At the r2SCAN level, Ba2PbSrO4 [Cmmm] shows a cell volume of 310.7 Å³ and a number of atoms in the cell of 16. According to MS2, NaSnAs [P3m1] has a cell volume of 81.68 Å³ and a number of formula units Z of 1. At the PBEsol level, Pd13Sn2 [P-1] shows a cell volume (Z = 1) of 226.7 Å³. At the TM level, LuTaC2 [R-3m] shows a cell volume (hexagonal axes) of 147.8 Å³ and a number of atoms in the cell of 12.